Calculated properties

formula & space group & case & theory & net magnetic moment μ [Bohr magnetons per atom] & experiment \\
\hline
AlTi$_4$N$_3$ MAX phase & - & - & r²SCAN & 0.00 & - \\
orthorhombic Gd$_3$Pd$_2$Rh$_4$In$_3$ & Imm2 & - & HSE & 1.79 & - \\
orthorhombic VGaGe & Fdd2 & - & r2SCAN+rVV10 & 0.00 & - \\
monoclinic Fe$_3$Se$_4$ & C2/m & under uniaxial strain of -2% in the [100] direction & LAK & 0.64 & unstrained Fe3Se4 (ordered NiAs type, C2/m): saturation moment per atom = 0.0986 μB \\